At the PBEsol level, NbTiSi [I4/mmm, No. 139] shows a unit cell volume of 185.0 Å³, a number of atoms in the cell of 12 and a volume per atom of 15.42 Å³.
At the r²SCAN level, TaPd6Cu5 [Pmmm, No. 47] shows a unit cell volume (12 atoms) of 163.7 Å³ and a volume per atom of 13.64 Å³.
According to optB88-vdW, SrCaAs2 [P-6m2] has a unit cell volume of 116.4 Å³ and a number of atoms in the cell of 4.
According to PBE+D3(BJ), InGaNAs [P3m1] has a unit cell volume of 229.7 Å³ and a number of formula units Z of 3.
At the PBEsol level, LiLaTe2 [P3m1] shows a conventional cell volume of 133.8 Å³, a number of formula units Z of 1 and a volume per atom of 33.45 Å³.
According to r²SCAN, NaGd4S5 [I4/m, No. 87] has a unit cell volume (20 atoms) of 439.2 Å³ and a volume per atom of 21.96 Å³.
At the PET-MAD-S 1.6 (machine-learned potential) level, Sc2AlGaP4 [P4/mmm, No. 123] shows a unit cell volume of 145.1 Å³ and a number of formula units Z of 1.
At the PBEsol level, potassium metaplumbate (K2PbO3) [Cmc2_1, No. 36] shows a cell volume (24 atoms) of 441.8 Å³ and a volume per atom of 18.41 Å³.
According to r²SCAN, NaPdZn [Amm2, No. 38] has a volume of the unit cell of 1028 Å³, a number of atoms in the cell of 48 and a volume per atom of 21.42 Å³.
According to LDA, PdZnF6 [R-3, No. 148] has a volume of the unit cell (hexagonal axes) of 270.3 Å³ and a number of formula units Z of 3.
At the EAM (force field) level, σ-Ta2Al [P4_2/mnm, No. 136] shows a unit cell volume of 544.2 Å³, a number of formula units Z of 10 and a volume per atom of 18.14 Å³.
At the PBEsol level, InSbTe2 [Imma, No. 74] shows a unit cell volume (Z = 8) of 966.8 Å³.
According to r²SCAN, HfPdGe [F-43m, No. 216] has a volume of the unit cell of 225.9 Å³ and a number of formula units Z of 4.
At the r2SCAN+rVV10 level, Ca2TeCl2 [P-3m1, No. 164] shows a conventional cell volume of 138.8 Å³ and a number of atoms in the cell of 5.
According to r2SCAN+D3(BJ), Y4InSe3 [I4/mmm, No. 139] has a conventional cell volume of 402.4 Å³ and a number of atoms in the cell of 16.
According to HSE06, Cs2TaBrCl3I2 [Fmm2, No. 42] has a volume of the unit cell of 1391 Å³, a number of formula units Z of 4 and a volume per atom of 38.65 Å³.
At the r²SCAN level, TiMoZn4 [F-43m, No. 216] shows a unit cell volume of 336.9 Å³, a number of formula units Z of 4 and a volume per atom of 14.04 Å³.
According to PBEsol, Sn6C5 [C2/m] has a unit cell volume (22 atoms) of 331.3 Å³.
According to AM05, ordered CdS0.5Te0.5 [R3m, No. 160] has a unit cell volume (hexagonal axes) of 357.4 Å³ and a number of atoms in the cell of 12.
At the rev-vdW-DF2 level, Zr3O2Se3Te [Cm, No. 8] shows a volume of the conventional unit cell (Z = 2) of 432.8 Å³.
According to PBEsol, TaNb3As4P4 [Cm, No. 8] has a unit cell volume of 399.6 Å³ and a number of formula units Z of 2.
According to r²SCAN, Ti4Mo3Cu [Pmmm, No. 47] has a volume of the conventional unit cell (8 atoms) of 122.8 Å³.
According to PET-OMAD-S (machine-learned potential), ScCu4In [F-43m, No. 216] has a volume of the unit cell (Z = 4) of 339.4 Å³.
At the r²SCAN level, K4HfTi3Te8 [R-3m, No. 166] shows a unit cell volume (hexagonal axes) of 1496 Å³ and a number of formula units Z of 3.
According to r²SCAN, AgMnInTe3 [Cm, No. 8] has a cell volume (Z = 2) of 398.2 Å³ and a volume per atom of 33.18 Å³.
According to r²SCAN, Lu6Nb6C11 [C2/m, No. 12] has a unit cell volume (46 atoms) of 605.8 Å³ and a volume per atom of 13.17 Å³.
At the r2SCAN+rVV10 level, Lu2SnO5 [Cmcm] shows a unit-cell volume of 468.8 Å³ and a number of atoms in the cell of 32.
At the r²SCAN level, MgZnS2 [Cm, No. 8] shows a conventional cell volume of 337.4 Å³ and a number of formula units Z of 4.
According to r2SCAN+rVV10, Au3Sn [Pmmn, No. 59] has a unit cell volume (8 atoms) of 150.1 Å³.
At the PBE level, Al2Cu [P-3m1, No. 164] shows a volume of the unit cell of 44.28 Å³ and a number of atoms in the cell of 3.
According to mBEEF, In4AlSb5 [Imm2, No. 44] has a volume of the conventional unit cell of 675.8 Å³ and a number of formula units Z of 2.
According to PBEsol, gamma-TiCu [P4/nmm] has a unit-cell volume of 55.28 Å³ and a number of formula units Z of 2.